Simulation summary

DFT (r2SCAN) predicts that K2Cu3Zn(PO4)3F (P21/m, No. 11) has a hole effective mass mh* at 2° from the (100) normal of 4.6 mₑ and a b-axis hole mass mh,b of 17 mₑ.

r²SCAN+U predicts that Fe2(OH)3Cl (C2/m, No. 12) has a c-axis hole mass mh,c of 6.7 mₑ.